{"compound": "ZrSnPt2Se8", "space_group": "#6", "method": "HSE06 hybrid DFT", "computed bandgap energy [eV]": 1.21}